Calculated properties

With DFT-PBEsol, we obtain for ZrTiGe (space group P4/nmm, No. 129) a volume of the conventional unit cell (6 atoms) of 105.8 Å³. Calculations on ThRuZn (space group Pnma) with DFT-PBEsol yield a volume of the conventional unit cell of 229.7 Å³, a number of formula units Z of 4 and a volume per atom of 19.14 Å³. With DFT-r2SCAN, we obtain for calcium dioxide (space group Cmcm, No. 63) a volume of the conventional unit cell of 168.7 Å³, a number of formula units Z of 4 and a volume per atom of 14.06 Å³. With r2SCAN+rVV10, we obtain for Ba2IBrF2 (space group P4mm) a volume of the conventional unit cell of 161.9 Å³ and a number of atoms in the cell of 6. With PET-OMat-S (machine-learned potential), we obtain for ZrVFe3Co (space group R3m, No. 160) a volume of the conventional unit cell (hexagonal axes, Z = 3) of 239.4 Å³. Calculations on Au3InSb2 (space group Cmcm, No. 63) with DFT-r2SCAN yield a volume of the conventional unit cell of 559.4 Å³, a number of atoms in the cell of 24 and a volume per atom of 23.31 Å³. With GFN1-xTB (tight binding), we obtain for gallium(III) nitride (space group P-6m2, No. 187) a volume of the conventional unit cell of 23.38 Å³ and a number of atoms in the cell of 2. With DFT-r2SCAN, we obtain for Ti3P (space group Pnma) a volume of the conventional unit cell of 247.8 Å³, a number of formula units Z of 4 and a volume per atom of 15.49 Å³. Calculations on Tl3SrMn2Cl9 (space group P-3m1, No. 164) with r2SCAN+U+rVV10 yield a volume of the conventional unit cell of 422.2 Å³ and a number of formula units Z of 1. With DFT-r2SCAN, we obtain for SrCa2CdO4 (space group Cmmm) a volume of the conventional unit cell of 229.9 Å³ and a number of formula units Z of 2. With r2SCAN+rVV10, we obtain for C2O2N2Br2 (space group P21/c, No. 14) a volume of the conventional unit cell of 582.4 Å³ and a number of atoms in the cell of 32. With DFT-r2SCAN, we obtain for Lu2Au3Al5 (space group Cmc21, No. 36) a volume of the conventional unit cell of 734.8 Å³ and a number of atoms in the cell of 40. With DFT-r2SCAN, we obtain for YAg2InO4 (space group P-3m1, No. 164) a volume of the conventional unit cell of 125.2 Å³, a number of formula units Z of 1 and a volume per atom of 15.65 Å³. With PET-OMAD-S (machine-learned potential), we obtain for ordered K0.25Li0.75H2N (space group I-4, No. 82) a volume of the conventional unit cell of 331.4 Å³ and a number of atoms in the cell of 32. With PET-MAD-S 1.6 (machine-learned potential), we obtain for Y2Ga2AlAs5 (space group R3m, No. 160) a volume of the conventional unit cell (hexagonal axes, 30 atoms) of 812.4 Å³ and a volume per atom of 27.08 Å³. With DFT-PBE, we obtain for tin monocarbide (space group R-3m, No. 166) a volume of the conventional unit cell (hexagonal axes, 12 atoms) of 204.8 Å³ and a volume per atom of 17.07 Å³. With DFT-r2SCAN, we obtain for Ba2Au6GeSi (space group C2/m) a volume of the conventional unit cell of 479.2 Å³ and a number of formula units Z of 2. With DFT-r2SCAN, we obtain for TaW3Si8 (space group P4/mmm, No. 123) a volume of the conventional unit cell (Z = 1) of 163.8 Å³ and a volume per atom of 13.65 Å³. Calculations on Li2TaNbP2Cl2 (space group P-6m2, No. 187) with SevenNet-0 (machine-learned potential) yield a volume of the conventional unit cell of 389.2 Å³ and a number of formula units Z of 3. Calculations on Ti3PtC (space group R-3c) with DFT-r2SCAN yield a volume of the conventional unit cell (hexagonal axes) of 424.8 Å³ and a number of atoms in the cell of 30. Calculations on nickel monoxide (space group R-3m, No. 166) with SCAN+rVV10 yield a volume of the conventional unit cell (hexagonal axes, 6 atoms) of 53.62 Å³. With DFT-r2SCAN, we obtain for BaSrGeO4 (space group Pnma) a volume of the conventional unit cell (Z = 4) of 470.1 Å³. With r2SCAN+U, we obtain for KNiMnOF5 (space group Imm2, No. 44) a volume of the conventional unit cell of 231.3 Å³ and a number of formula units Z of 2. With DFT (LDA), we obtain for In3Ga2P2Sb3 (space group R3m) a volume of the conventional unit cell (hexagonal axes) of 835.7 Å³, a number of atoms in the cell of 30 and a volume per atom of 27.86 Å³.